DFT results

GeMg₂O₄ in #74; HSE; theoretical band gap: 4.9 eV; vs observed: GeMg2O4 (spinel, Fd-3m): optical gap 5.1 eV (film, spectroscopic ellipsometry)
CsMnP in #129; r²SCAN; theoretical band gap: 1.1 eV